| compound | system | theory | full width at half height of the defect luminescence band at room temperature [eV] | Huang-Rhys factor of the defect |
|---|---|---|---|---|
| β-OPb | substitutional Cu on the Pb site | the study of a defect (r2SCAN+rVV10, along one configuration coordinate) | 0.54 | 12.8 |